r²SCAN+U+rVV10 gives V₂PtBr₆ [P3̄1m, #162] a cell volume (Z = 1) of 230.1 Å³.

HSE06 hybrid DFT predicts that Cs3AlF6 [I4/m] has a unit cell volume of 406.0 Å³ and a number of atoms in the cell of 20.